Computed values

Calculations on the (001) surface of WIr8 in I4/mmm (3.8 Å film) with r2SCAN (remark: doubtful) yield a DOS within ~0.2 eV of EF of 1.623 states/eV per atom. Calculations on rubidium pentasulfide in P2₁2₁2₁, No. 19 (absolute temperature 300 K) with r2SCAN+rVV10 yield a median free path of the heat carriers of 9.1 nm, a median phonon group velocity (heat-carrying modes) of 1.5 km/s and a median lifetime of the phonons responsible for heat conduction of 5.5 ps. Calculations on Ti₃Ni₄Al₂ intermetallic in P-3m1, No. 164 with r2SCAN yield an interband contribution to ε2 at 0.5 eV of 83, an interband contribution to ε2 at 0.75 eV of 49, an interband contribution to ε2 at 1 eV of 33, an interband contribution to ε2 at 1.25 eV of 31, an interband contribution to ε2 at 1.5 eV of 25 and an interband contribution to ε2 at 2 eV of 18. Calculations on SrIrZn2Ga in P4/mmm with r2SCAN yield a mean atoms-in-molecules (AIM) charge on Sr of 1.42 e, a mean atoms-in-molecules (AIM) charge on Ir of -1.54 e, a mean atoms-in-molecules (AIM) charge on Zn of 0.03 e and a mean atoms-in-molecules (AIM) charge on Ga of 0.06 e. With r2SCAN+rVV10 with HSE06 band edges, we obtain for tetragonal Ag₂BaGeS₄(001) on top of NaCl-type KI(100) a valence band offset (Ag₂BaGeS₄ relative to KI) of 1.85 eV and a conduction band offset (Ag₂BaGeS₄ relative to KI) of -1.23 eV. With r2SCAN+U, we obtain for the bismuth nickel scandium oxide Bi₂NiScO₆ in Pc, No. 7 a main component Vzz of the EFG tensor at Ni of -1.40 ×10²¹ V/m², an asymmetry parameter η of the Ni EFG tensor of 0.63, a Ni quadrupolar coupling magnitude of 5.49 MHz, a frequency of the uppermost Ni NQR line of 2.92 MHz, a main component Vzz of the EFG tensor at Sc of -1.61 ×10²¹ V/m² and an asymmetry parameter η of the Sc EFG tensor of 0.50. With r2SCAN+rVV10 with HSE06 band edges, we obtain for Sb on Se's site in CsSnSe3 in P-1 (site 2i at 0.19 0.62 0.61, in the growth that favours it most) a defect formation energy of the +1 charge state for EF at the valence band edge of 0.38 eV, a defect formation energy of the 0 charge state for EF at the valence band edge of 1.46 eV and a defect formation energy of the -1 charge state for EF at the valence band edge of 2.93 eV. Calculations on the (131) surface of Mg5CrS6 in C2/m (ending in Mg5CrS6 over Mg5CrS6, from the bulk band edges) with r2SCAN yield a CBM depth below vacuum of 3.15 eV.